Co1 Ni4 Pt1 [Imma, #74]
functional: r²SCAN
distance to the convex hull: 104 meV atom⁻¹
E$_{coh}$ per atom: 4.80 eV atom⁻¹
N(E$_{F}$): 1.15 per eV per atom
γ$_{band}$: 16.20 mJ/(mol K²)
mass density: 11.77 g/cm^3
ΔH$_{f}$ (incl. SOC): 0.037 eV atom⁻¹

Ir1 Nb1 Ta1 Ti1 [F$\bar{4}$3m, #216], (001) in-plane biaxial strain of -1%
functional: PBEsol+DMFT
electronic specific-heat coefficient γ: 7.972 mJ/(mol K²)

Ti3CN2 [I4/mmm]
functional: r²SCAN
lowest optical phonon frequency at Γ (imaginary shown as negative): 239.1 cm⁻¹
orientation-averaged linear thermal expansion coefficient α$_{L}$(300 K): 6.375 ppm/K
Grüneisen coefficient at a temperature of 300 K: 1.759
C$_{p}$ at 300 K: 109.50 J/(mol K)
entropy at 298.15 K: 85.92 J/(mol K)

Y2CoPt3Al4 [P-4m2]
functional: r²SCAN
distance to the convex hull: 67 meV atom⁻¹
E$_{coh}$ per atom: 5.46 eV atom⁻¹
N(E$_{F}$): 0.61 per eV per atom
γ$_{band}$: 14.3 mJ/(mol K²)
mass density: 8.62 g/cm^3
ΔH$_{f}$ (incl. SOC): -1.015 eV atom⁻¹

Mg1 N4 Sc2 Ta1 [P2/m, #10]
functional: r²SCAN
distance to the convex hull: 27 meV atom⁻¹
E$_{coh}$ per atom: 6.37 eV atom⁻¹
N(E$_{F}$): 0.15 per eV per atom
γ$_{band}$: 2.80 mJ/(mol K²)
mass density: 6.76 g/cm^3
ΔH$_{f}$ (incl. SOC): -1.757 eV atom⁻¹

La1 Rh1 Sc1 [P4/nmm, #129]
functional: PBEsol+DMFT
electronic specific-heat coefficient γ: 9.456 mJ/(mol K²)

AuSn with Pd on 4 of 10 Au sites and Pb on 2 of 10 Sn sites
functional: r²SCAN
volumetric change from elements to compound: -1.31 %
formation energy (E$_{form}$): -0.317 eV/atom
ΔE vs. competing phases: 0.0038 eV/atom

Ag1 In1 Mg1 Y1 [F$\bar{4}$3m, #216]
functional: r²SCAN
distance to the convex hull: 33 meV atom⁻¹
E$_{coh}$ per atom: 3.18 eV atom⁻¹
N(E$_{F}$): 0.32 per eV per atom
γ$_{band}$: 3.04 mJ/(mol K²)
mass density: 6.21 g/cm^3